Computed values

Q: What does r²SCAN give for Rb2PbO2F2 [Pbam]?
A: The total magnetic moment is 0.00 μB/formula unit.

Task: estimate the r²SCAN result for Ca6Ir [R-3, #148] (remark: the magnetic order is undecided).
Answer: magnetic moment 0.29 μB per formula unit

Q: What does r²SCAN give for Sc2CrPt9 [P4/mmm, #123] (remark: another spin order may be lower)?
A: The total spin moment is 2.89 μB/formula unit.

Q: What does r2SCAN+rVV10 give for CsRb2Ag3Sb2 [R3m]?
A: The magnetic moment per formula unit is 0.00 μB.

Task: estimate the LDA+U result for Ba2SrNiO4 [C2/c, #15] (remark: another spin order may be lower).
Answer: total spin moment 2.0 μB per formula unit

Q: What does r²SCAN give for calcium orthostannate [Pbca, #61]?
A: The magnetic moment is 0.00 μB per formula unit.

Q: What does r2SCAN+rVV10 give for KPrO2 [R-3m, #166] (remark: 4f moments left out)?
A: The net magnetic moment is 0.00 μB per formula unit.

Q: What does HSE give for KBa4LaIn4O12 [Cmmm, #65]?
A: The total spin moment is 0.00 μB per formula unit.

Task: estimate the GGA-PBEsol result for Fe2Pt3PdNi2 [Pmm2] (remark: another spin order may be lower).
Answer: total magnetic moment per formula unit 9.08 μB

Q: What does r2SCAN+rVV10 give for Sb2IrCoO6 [P4mm, #99] (remark: another spin order may be lower)?
A: The total magnetic moment is 3.67 μB/formula unit.

Q: What does optB88-vdW give for Cr2OSeI2 [Pmm2, #25] (remark: another spin order may be lower)?
A: The total spin moment is 6.02 μB/formula unit.

Q: What does r²SCAN give for CaZrO3 [R3c]?
A: The magnetic moment per formula unit is 0.00 μB.

Q: What does r²SCAN give for ScHf2Ga3 [Amm2, #38]?
A: The total moment μ_tot is 0.00 μB per formula unit.

Q: What does r2SCAN+rVV10 give for TlCa2PuBr8 [P2/m, #10]?
A: The total magnetic moment is 5.00 μB/formula unit.

Task: estimate the r²SCAN result for WIr [P4/mmm, #123].
Answer: net magnetic moment 0.00 μB/formula unit

Task: estimate the r2SCAN+rVV10 result for TlLuSb2O8 [Imm2, #44].
Answer: net magnetic moment 0.00 μB/formula unit